Simulation summary

## ordered GeSe0.5Te0.5 in R3m
rev-vdW-DF2 results
unit cell volume (hexagonal axes, 12 atoms): 321.1 Å³